Simulation summary

| compound | space group | theory | result | observed |
|---|---|---|---|---|
| ZnCu8 | I4/mmm, tetragonal | DFT-r2SCAN | E above hull 0.0 meV atom⁻¹; atomisation energy per atom 3.66 eV atom⁻¹; DOS at EF 0.28 per eV per atom; unrenormalized Sommerfeld coefficient γ0 5.85 mJ/(mol K²); density ρ 9.09 g/cm³ | - |
| AlGa2PtSc3Ge2 | Amm2, orthorhombic | DFT-r2SCAN | E above hull 10 meV atom⁻¹; atomisation energy per atom 4.75 eV atom⁻¹; DOS at EF 0.44 per eV per atom; unrenormalized Sommerfeld coefficient γ0 9.36 mJ/(mol K²); density ρ 6.79 g/cm³; SOC-corrected formation energy -0.878 eV atom⁻¹ | - |
| CsK4Hg3F12 | Im-3 | DFT-r2SCAN | E above hull 75 meV atom⁻¹; atomisation energy per atom 3.00 eV atom⁻¹; DOS at EF 0.75 per eV per atom; unrenormalized Sommerfeld coefficient γ0 35.4 mJ/(mol K²); density ρ 4.68 g/cm³; SOC-corrected formation energy -2.200 eV atom⁻¹ | - |
| NbVMoFe | F-43m | DFT-r2SCAN | E above hull 118 meV atom⁻¹; atomisation energy per atom 5.36 eV atom⁻¹; DOS at EF 0.58 per eV per atom; unrenormalized Sommerfeld coefficient γ0 5.48 mJ/(mol K²); density ρ 8.33 g/cm³ | - |
| SrMgRh | P-62m | DFT-r2SCAN | E above hull 60 meV atom⁻¹; atomisation energy per atom 3.26 eV atom⁻¹; DOS at EF 0.52 per eV per atom; unrenormalized Sommerfeld coefficient γ0 3.69 mJ/(mol K²); density ρ 5.14 g/cm³ | - |
| Fe5Si3 | I4/mcm, tetragonal | DFT-r2SCAN | E above hull 9 meV atom⁻¹; atomisation energy per atom 4.90 eV atom⁻¹; DOS at EF 0.37 per eV per atom; unrenormalized Sommerfeld coefficient γ0 7.04 mJ/(mol K²); density ρ 6.67 g/cm³ | Fe5Si3 (Mn5Si3 type, P63/mcm): density 6.46 g/cm³ |
| YCu4In6 | I-42m | DFT-r2SCAN | E above hull 44 meV atom⁻¹; atomisation energy per atom 3.28 eV atom⁻¹; DOS at EF 0.27 per eV per atom; unrenormalized Sommerfeld coefficient γ0 7.0 mJ/(mol K²); density ρ 7.77 g/cm³ | - |
| BiRhBa4 | C2/c, monoclinic | DFT-r2SCAN | E above hull 97 meV atom⁻¹; atomisation energy per atom 3.20 eV atom⁻¹; DOS at EF 0.65 per eV per atom; unrenormalized Sommerfeld coefficient γ0 9.18 mJ/(mol K²); density ρ 5.57 g/cm³; SOC-corrected formation energy -0.548 eV atom⁻¹ | - |
| RhEuSr2O6 | P21/c, monoclinic | DFT-r2SCAN | E above hull 0.0 meV atom⁻¹; atomisation energy per atom 5.18 eV atom⁻¹; DOS at EF 0.23 per eV per atom; unrenormalized Sommerfeld coefficient γ0 5.5 mJ/(mol K²); density ρ 6.28 g/cm³ | - |
| Ru2TaTe6 | C2/m, monoclinic | r²SCAN+rVV10 | E above hull 125 meV atom⁻¹; atomisation energy per atom 4.38 eV atom⁻¹; DOS at EF 0.59 per eV per atom; unrenormalized Sommerfeld coefficient γ0 12.51 mJ/(mol K²); density ρ 8.15 g/cm³; SOC-corrected formation energy -0.289 eV atom⁻¹ | - |
| Ga8Al | P-1 | DFT-r2SCAN | E above hull 96 meV atom⁻¹; atomisation energy per atom 2.83 eV atom⁻¹; DOS at EF 0.34 per eV per atom; unrenormalized Sommerfeld coefficient γ0 7.11 mJ/(mol K²); density ρ 5.96 g/cm³ | - |
| InIr2NiB | P4/mmm, tetragonal | DFT-r2SCAN | E above hull 56 meV atom⁻¹; atomisation energy per atom 5.70 eV atom⁻¹; DOS at EF 0.25 per eV per atom; unrenormalized Sommerfeld coefficient γ0 3.00 mJ/(mol K²); density ρ 14.08 g/cm³; SOC-corrected formation energy -0.186 eV atom⁻¹ | - |
| Ga2Ni3Fe | P-3m1, trigonal | DFT-r2SCAN | E above hull 25 meV atom⁻¹; atomisation energy per atom 4.34 eV atom⁻¹; DOS at EF 0.60 per eV per atom; unrenormalized Sommerfeld coefficient γ0 8.52 mJ/(mol K²); density ρ 8.77 g/cm³ | - |
| NiTi6C4 | Cmcm, orthorhombic | DFT-r2SCAN | E above hull 18 meV atom⁻¹; atomisation energy per atom 6.60 eV atom⁻¹; DOS at EF 0.31 per eV per atom; unrenormalized Sommerfeld coefficient γ0 8.0 mJ/(mol K²); density ρ 5.14 g/cm³ | - |
| Sn2TeS | R-3m | r²SCAN+rVV10 | E above hull 70 meV atom⁻¹; atomisation energy per atom 3.46 eV atom⁻¹; DOS at EF 0.008 per eV per atom; unrenormalized Sommerfeld coefficient γ0 0.072 mJ/(mol K²); density ρ 5.95 g/cm³; SOC-corrected formation energy -0.320 eV atom⁻¹ | - |
| ZnPd2Y | Pmmn, orthorhombic | DFT-r2SCAN | E above hull 55 meV atom⁻¹; atomisation energy per atom 4.21 eV atom⁻¹; DOS at EF 0.37 per eV per atom; unrenormalized Sommerfeld coefficient γ0 3.44 mJ/(mol K²); density ρ 8.50 g/cm³ | - |